First-principles data

| Compound | Space group | Functional | Result |
|---|---|---|---|
| tetragonal CaRhAl4Si2 | P4/mmm | PET-OMAD-S (machine-learned potential) | elastic stiffness coefficient c44 52.21 GPa; Hill-averaged Poisson ratio 0.272; polycrystalline P-wave velocity 6.436 km/s; shear sound speed (polycrystalline) 3.601 km/s; Debye temperature ΘD from the average sound velocity 458.5 K |
| Pt3Nb2S8 | P-3m1 | PET-MAD-S 1.6+D3(BJ) (machine-learned potential) | elastic stiffness coefficient c44 2.92 GPa; Hill-averaged Poisson ratio 0.371 |
| hexagonal CaScB4 | P6/mmm | PET-OMat-S (machine-learned potential) | elastic stiffness coefficient c44 114.6 GPa; Hill-averaged Poisson ratio 0.132; polycrystalline P-wave velocity 10.15 km/s; shear sound speed (polycrystalline) 6.608 km/s; Debye temperature ΘD from the average sound velocity 966.6 K |
| Be2CuGaSe4 | I-42m | MACE-MPA-0+D3(BJ) (machine-learned potential) | elastic stiffness coefficient c44 47.07 GPa; Hill-averaged Poisson ratio 0.303; polycrystalline P-wave velocity 4.971 km/s; shear sound speed (polycrystalline) 2.644 km/s; Debye temperature ΘD from the average sound velocity 328.4 K |
| Nb3Au5 | P4/mmm | SevenNet-0 (machine-learned potential) | elastic stiffness coefficient c44 31.54 GPa; Hill-averaged Poisson ratio 0.458 |
| NbWGe | P-62m | PET-OMAD-S (machine-learned potential) | elastic stiffness coefficient c44 111.0 GPa; Hill-averaged Poisson ratio 0.303; polycrystalline P-wave velocity 5.342 km/s; shear sound speed (polycrystalline) 2.839 km/s; Debye temperature ΘD from the average sound velocity 376.3 K |
| tetragonal BaZnAl3 | I-4m2 | PET-MAD-S 1.6 (machine-learned potential) | elastic stiffness coefficient c44 38.46 GPa; Hill-averaged Poisson ratio 0.230; polycrystalline P-wave velocity 4.831 km/s; shear sound speed (polycrystalline) 2.860 km/s; Debye temperature ΘD from the average sound velocity 331.1 K |
| trigonal Lu2Pt3PdGa2 | P3m1 | MACE-MPA-0 (machine-learned potential) | elastic stiffness coefficient c44 40.46 GPa; Hill-averaged Poisson ratio 0.354; polycrystalline P-wave velocity 3.632 km/s; shear sound speed (polycrystalline) 1.726 km/s; Debye temperature ΘD from the average sound velocity 219.0 K |